Simulation summary

Ag1 Al2 Mg2 (C2/m, #12); r2SCAN; unit-cell volume (Z = 2) 184.9 Å³; volume per atom 18.49 Å³